[r²SCAN+rVV10 with HSE06 band edges] orthorhombic Ge4Se9 [Pca21, #29], As-on-Se substitution, site 4a at 0.15 0.3 0.09: (1+/0) charge transition level above the VBM = 0.65 eV, (1+/0) charge transition level below the CBM = 1.62 eV, (0/1−) charge transition level above the VBM = 1.36 eV, (0/1−) charge transition level below the CBM = 0.91 eV
[r²SCAN+rVV10] C14H11O4Rb [C2/c]: out-of-plane distance between a layer's outermost nuclei = 13.88 Å, center-to-center distance between adjacent layers in the bulk = 14.40 Å, shortest interlayer contact distance d_min = 2.36 Å
[r²SCAN + SOC] triclinic SnS [P-1, #2], mobile electrons (remark: The undoped crystal's own electrons and holes change the coefficient by 10 μV/K or more up to 10¹⁸ per cm³ at 900 K, and the second set's often at heavier doping and lower temperature too. Those values hang on the gap, and on giving electrons and holes the same relaxation time. r2SCAN usually makes a gap too narrow. HSE06 gives these bands a gap of 0.99 eV): Seebeck coefficient at 300 K and a carrier concentration of 1e+18 cm⁻³ = -367 μV/K, Seebeck coefficient at 300 K and a carrier concentration of 1e+19 cm⁻³ = -180 μV/K, Seebeck coefficient at 300 K and a carrier concentration of 1e+20 cm⁻³ = -52 μV/K
[DFT-r2SCAN] CaMg2RuH8 [P-3m1]: n-type DOS effective mass = 1.5 m0, conduction-band effective DOS at 300 K = 4.4e+19 cm^-3, energy offset of the second conduction band from the first = 1.21 eV, effective mass of a hole (m*h) = 1.1 m0, hole density-of-states effective mass = 2.8 m0, effective density of states for holes at T = 300 K = 1.2e+20 cm^-3
[r²SCAN+rVV10 with HSE06 band edges] monoclinic Li2In2SiSe6 [Cc, #9], In vacancy, site 4a at 0.34 0.07 0.01 (remark: further charges may be stable): (2+/1+) charge transition level above the VBM = 0.38 eV, (2+/1+) charge transition level below the CBM = 2.08 eV, (1+/1−) charge transition level above the VBM = 1.04 eV, (1+/1−) charge transition level below the CBM = 1.41 eV, (1−/3−) charge transition level above the VBM = 1.74 eV, (1−/3−) charge transition level below the CBM = 0.72 eV
[DFT-r2SCAN] orthorhombic RhSb2 [Pnnm, #58]: free-carrier plasma energy without interband screening = 3.36 eV, minimum unscreened ħω_p over polarizations = 2.43 eV, lowest bulk plasmon energy = 17.96 eV, opaque-surface solar absorptance α_sol = 52 %, visible transmittance T_vis at a film thickness of 10 nm = 23 %, spectral width of the indefinite-permittivity range = 0.37 eV
[r²SCAN+rVV10] orthorhombic Cs2Te2 [Pbam, #55], (010) face, Cs termination above Te: outward shift δz of outer Cs atoms with respect to mid-slab = 0.03 Å
[HISS] SrMgHfPt2 [I-4m2], Co substituting for Pt, 1 in 10: DOS near EF (about ±0.4 eV) = 0.447 states/eV per atom
[DFT-r2SCAN] monoclinic Pt2Ag3Zn4 [C2/m, #12]: Pt 5d partial density of states at the Fermi level per eV per Pt atom = 0.17, Ag 4d partial density of states at the Fermi level per eV per Ag atom = 0.041, Zn 3d partial density of states at the Fermi level per eV per Zn atom = 0.006
[DFT (LDA)] tetragonal V5GaAl2 [I4/mmm, #139], (100) face, 5.5 Å film: DOS near EF (about ±0.2 eV) = 0.952 states/eV per atom
[r²SCAN+SOC] tetragonal La3YGa4 [P4/mmm, #123], neutral C interstitial, 32-atom cell, from the pure elements (remark: doubtful: it includes the strain energy of another functional's geometry): energy of formation = 0.12 eV
[DFT-r2SCAN] tetragonal Ca2Rh5Ga2Si [P4/mbm, #127]: computed band gap = 0.00 eV
[DFT-r2SCAN] VFe6Rh [P4/mmm]: color coordinate L* = 80, CIE a* = 1, color parameter b* = 2, CIE 1976 a,b chroma = 2
[DFT-HSE06] orthorhombic CuGeON [Pmc21, #26]: HSE06 lattice thermal conductivity in the a direction at 300 K from the phonon BTE = 32.20 W/m·K, b-axis lattice thermal conductivity at 300 K (HSE06, phonon BTE) = 24.41 W/m·K, HSE06 κph(300 K) along the crystallographic c axis from the Peierls–Boltzmann equation = 27.87 W/m·K, Λ at κ_cum/κL = 0.5 (HSE06 phonon BTE, 300 K) = 93.4 nm, κL,avg (300 K, isotopically pure, BTE, HSE06) = 29.51 W/m·K, 4ph share of the total scattering rate of heat-carrying phonons at 300 K (HSE06 phonon BTE) = 11.9 %
[DFT-r2SCAN] cubic Co3InN [Pm-3m, #221], (100) face, CoIn termination above Co2N: vacuum work function = 4.38 eV
[r²SCAN+rVV10] amorphous Si0.53Mg0.3Al0.17O1.61 (remark: a learned potential made the glass): harmonic phonon specific heat at 500 K = 1.01 J g⁻¹ K⁻¹, harmonic phonon specific heat at 600 K = 1.07 J g⁻¹ K⁻¹